Computed values

ScFe3Ge2 (space group P63/mmc)
functional: r²SCAN
real part of the dielectric function at 633 nm: -4.0
optical dielectric constant (imaginary part, 633 nm): 20

Sr2Cu2In (space group C2/c)
functional: r²SCAN
real part of the dielectric function at 633 nm: -9.0
optical dielectric constant (imaginary part, 633 nm): 12

tau-manganese aluminum
functional: r²SCAN
real part of the dielectric function at 633 nm: -0.26
optical dielectric constant (imaginary part, 633 nm): 18

Mn1 Pd1 Zr2 (space group P4/mmm)
functional: r²SCAN
real part of the dielectric function at 633 nm: -4.9
optical dielectric constant (imaginary part, 633 nm): 20

Mg1 Sc1 Zr2 (space group P4/mmm)
functional: r²SCAN
real part of the dielectric function at 633 nm: -2.0
optical dielectric constant (imaginary part, 633 nm): 24

Bi1 Ca1 In1 (space group Cmcm)
functional: r²SCAN+rVV10
real part of the dielectric function at 633 nm: 22
optical dielectric constant (imaginary part, 633 nm): 12

SrPd4Sn2 (space group I4/mcm)
functional: r²SCAN
real part of the dielectric function at 633 nm: -5.6
optical dielectric constant (imaginary part, 633 nm): 11

Cu3S2 (space group Cm)
functional: r²SCAN
real part of the dielectric function at 633 nm: 3.3
optical dielectric constant (imaginary part, 633 nm): 1.1

Ir2 Y3 Zn1 (space group P4/mmm)
functional: r²SCAN
real part of the dielectric function at 633 nm: -6.2
optical dielectric constant (imaginary part, 633 nm): 12

In6 La1 Sc1 (space group P4/mmm)
functional: r²SCAN
real part of the dielectric function at 633 nm: -17
optical dielectric constant (imaginary part, 633 nm): 26

Pt3 S1 Se4 Y8 (space group R-3m)
functional: r²SCAN
real part of the dielectric function at 633 nm: 2.2
optical dielectric constant (imaginary part, 633 nm): 4.4

Ag6 Sc1 Y2 (space group C2/m)
functional: r²SCAN
real part of the dielectric function at 633 nm: -3.0
optical dielectric constant (imaginary part, 633 nm): 11

Y4Ru3Pd (space group P4/mmm)
functional: r²SCAN
real part of the dielectric function at 633 nm: -3.3
optical dielectric constant (imaginary part, 633 nm): 14

Al1 Sn1 Y2 (space group Amm2)
functional: r²SCAN
real part of the dielectric function at 633 nm: 6.4
optical dielectric constant (imaginary part, 633 nm): 14

Hf1 Nb3 (space group Cmcm)
functional: r²SCAN
real part of the dielectric function at 633 nm: -8.6
optical dielectric constant (imaginary part, 633 nm): 14

TiPdAu4 (space group C2/m)
functional: r²SCAN
real part of the dielectric function at 633 nm: 1.2
optical dielectric constant (imaginary part, 633 nm): 28